DFT results

compound & space group & method & remark & result \\
\hline
H5NBr2 & Imm2 & rVV10 & - & unit cell volume 253.1 Å³; number of formula units Z 2; volume per atom 15.82 Å³ \\
YNiGa2Al4 & P4/mmm & SCAN+rVV10 & - & unit cell volume 135.2 Å³; number of formula units Z 1; volume per atom 16.90 Å³ \\
RbMnTe2 & I-4m2 & r²SCAN+rVV10 & - & unit cell volume (Z = 2) 275.9 Å³; volume per atom 34.49 Å³ \\
Pd6Ga2Al5 & R-3m & r²SCAN & - & unit cell volume (hexagonal axes) 581.9 Å³; number of formula units Z 3 \\
TiTeS & P3m1 & vdW-DF3-opt2 & - & unit cell volume 67.98 Å³; number of atoms in the cell 3 \\
open-framework Si (Si24) & Cmcm & GGA-PBE & - & unit cell volume 528.2 Å³; number of atoms in the cell 24; volume per atom 22.01 Å³ \\
C$_6$H$_8$N$_2$O$_4$ & P2$_1$/c & rVV10 & - & unit cell volume (Z = 2) 390.5 Å³ \\
Cs2HgInBi2 & Ibam & r²SCAN+rVV10 & - & unit cell volume 967.0 Å³; number of atoms in the cell 24; volume per atom 40.29 Å³ \\
La$_2$NiN$_2$ & I4/mmm & MACE-MPA-0 (machine-learned potential) & - & unit cell volume 170.1 Å³; number of formula units Z 2 \\
Sc3CAs & Cmcm & r²SCAN+SOC & - & unit cell volume (20 atoms) 346.5 Å³; volume per atom 17.32 Å³ \\
In$_2$AlTeI$_3$ & P2$_1$ & r²SCAN+rVV10 & - & unit cell volume 538.9 Å³; number of formula units Z 2 \\
ZrHfNb2N4 & P3m1 & r²SCAN & - & unit cell volume 89.74 Å³; number of formula units Z 1; volume per atom 11.22 Å³ \\
Y$_4$PO$_4$I & C2/m & r²SCAN & - & unit cell volume 367.2 Å³; number of formula units Z 2 \\
1T-HfSe$_2$ & - & LDA & - & unit cell volume 69.38 Å³; number of formula units Z 1 \\
ScRhPdPt & Pmmm & r²SCAN & - & unit cell volume (Z = 1) 61.56 Å³ \\
LaGeI & P-3m1 & r²SCAN+D3(BJ) & - & unit cell volume (6 atoms) 194.9 Å³; volume per atom 32.48 Å³ \\
FrAg$_3$S$_2$ & P$\bar{3}$m1 & r²SCAN+SOC & - & unit cell volume (6 atoms) 194.0 Å³ \\
OsB$_2$ & P6$_3$/mmc & r²SCAN & - & unit cell volume (6 atoms) 54.24 Å³; volume per atom 9.040 Å³ \\
MnAsSiO & Pmma & GGA-PBEsol & not the ground state & unit cell volume 108.8 Å³; number of atoms in the cell 8; volume per atom 13.60 Å³ \\
Ni$_3$PtSi$_4$Ge$_4$ & I4/mmm & r²SCAN & - & unit cell volume 716.3 Å³; number of atoms in the cell 48; volume per atom 14.92 Å³ \\
B2 RhGa & - & r²SCAN & - & unit cell volume (2 atoms) 27.08 Å³ \\
melilite-type Sr$_2$MgSi$_2$O$_7$ & - & revPBE & - & unit cell volume (24 atoms) 350.9 Å³ \\
MnZnCr$_3$O$_8$ & P6$_3$mc & PBE+U & - & unit cell volume (26 atoms) 290.2 Å³ \\
WS$_2$ & R3m & HSE06+D3 & - & unit cell volume (hexagonal axes) 150.6 Å³; number of atoms in the cell 9; volume per atom 16.73 Å³ \\
Ti$_4$Ni$_3$Cu & Pmmm & GGA-PBEsol & - & unit cell volume 106.5 Å³; number of atoms in the cell 8 \\
LaY3O4I4 & I4mm & PBE+D3(BJ) & - & unit cell volume 574.3 Å³; number of atoms in the cell 24 \\
H-phase Ti$_2$AlN & - & r²SCAN+D3 & - & unit cell volume (Z = 2) 102.8 Å³ \\
Sr$_2$TiZrO$_6$ & P4/mcc & PBEsol+U & - & unit cell volume 258.5 Å³; number of formula units Z 2; volume per atom 12.93 Å³ \\
NaRb2TeF & P4/mmm & GGA-PBEsol & - & unit cell volume 146.7 Å³; number of atoms in the cell 5; volume per atom 29.34 Å³ \\
V4SnB2Se & P-6m2 & GGA-PBEsol & - & unit cell volume 103.3 Å³; number of formula units Z 1 \\
CeNi$_2$P$_2$ & I4/mmm & GGA-PBEsol & - & unit cell volume (10 atoms) 141.8 Å³ \\
TiNbVW & F$\bar{4}$3m & HSE & - & unit cell volume (Z = 4) 252.3 Å³; volume per atom 15.77 Å³ \\